When LuFeTeO6 in P-31c is calculated with r2SCAN+U shifted to the HSE06 gap, the direct optical absorption onset E_onset at 1 μm⁻¹ is 3.94 eV, the calculated onset–gap separation (E_onset − E_gap) is 0.05 eV, the direct optical absorption onset E_onset at 10 μm⁻¹ is 4.52 eV, the direct absorption coefficient at 589 nm is 0.00 per μm and the ideal solar cell efficiency for a 0.5 μm thick absorber with direct absorption only is 0.1 %.

We ran r2SCAN with HSE06 band edges on a native oxygen interstitial (O(i)) in Ta4Ag2O11 in R-3c (host decomposition products as atomic reservoirs) and found that its formation energy at the VBM for charge state 0 is 2.13 eV and its formation energy at the VBM for charge state -2 is 5.08 eV.

When RbRe2O2F9 in P2/c is calculated with r2SCAN+rVV10, the electric field gradient Vzz at Rb is 0.40 ×10²¹ V/m², the EFG asymmetry parameter η at the Rb site is 0.77, the magnitude of CQ(Rb) is 1.30 MHz, the highest NQR transition frequency for Rb is 0.709 MHz, the electric field gradient Vzz at Re is 37.1 ×10²¹ V/m² and the EFG asymmetry parameter η at the Re site is 0.10.

We ran r2SCAN on the (11-20) surface of Ga4HgAs4S in R3m (terminated by Ga4HgAs4S over Ga4HgAs4S) and found that its outward displacement of the outermost Ga atoms relative to the slab centre is -0.47 angstrom, its outward displacement of the outermost Hg atoms relative to the slab centre is -0.37 angstrom, its outward displacement of the outermost S atoms relative to the slab centre is 0.25 angstrom and its outward displacement of the outermost As atoms relative to the slab centre is 0.22 angstrom.